First-principles data

* Zr2CO [C2/c]: DFT (r2SCAN) elastic modulus c11 384 GPa, elastic modulus c12 168 GPa, elastic modulus c13 101 GPa, elastic modulus c22 393 GPa, elastic modulus c23 98.3 GPa, elastic modulus c33 401 GPa
* gamma-NaAsSe2 [Pc]: r2SCAN+rVV10 conduction-band effective mass 0.55 m₀
* δ-molybdenum mononitride [P6_3mc]: DFT (r2SCAN) mean Bader charge on molybdenum atoms 1.48 e, mean Bader charge on nitrogen atoms -1.48 e
* AuSnTe [P2_13]: r2SCAN+rVV10 elastic modulus c11 116 GPa, elastic modulus c12 53.5 GPa, elastic modulus c44 23.7 GPa